DFT results

TiHfTe₄ (P2/m, #10), substitutional In on the Hf site, 1 in every 4 substituted by HSEsol => DOS near E_F (about ±0.4 eV) 0.206 states/eV per atom
Zr3Ti2Ga3 (P63/mcm) by r²SCAN => shortest Ti–Ti distance 2.75 Å, first-neighbor distance r(Zr–Ga) 2.77 Å
GaPt₂Ni₅Si₂ (P4/mbm, #127) by r²SCAN => Ga 4p electron count per atom (filled states) 2.4, mean energy of the filled gallium 4p states measured from the Fermi level -4.39 eV, Si 3p electron count per atom (filled states) 2.9, mean energy of the filled silicon 3p states measured from the Fermi level -5.57 eV
BiGa₂AgTe₂ (I4̄m2, #119) by PBE0+SOC => average volume per atom 31.4 Å³/atom